| formula | symmetry | system | method | result |
|---|---|---|---|---|
| CrMnIrSi | F-43m | (110) surface, 4.1 Å film | PBEsol+DMFT | highest long-lived on-site d-electron moment in the paramagnetic (PM) phase 3.948 Bohr magnetons; maximum instantaneous local moment of a d shell 4.039 Bohr magnetons |
| Zr3Zn5 | Cmmm | - | r²SCAN | Zr 4d contribution to N(EF) in states per eV per Zr atom 0.78; Zn 3d contribution to N(EF) in states per eV per Zn atom 0.011 |
| FePd6In | P4/mmm | cadmium-on-indium substitution, 1 in 4 | GGA-PBEsol | substitution energy E_sub 0.7 eV |
| Mn2Co2Ni2InAl | P-4m2 | - | r²SCAN | optical reflectivity R at 450 nm 40 %; optical reflectivity R at 550 nm 52 %; optical reflectivity R at 633 nm 55 %; optical reflectivity R at 650 nm 54 % |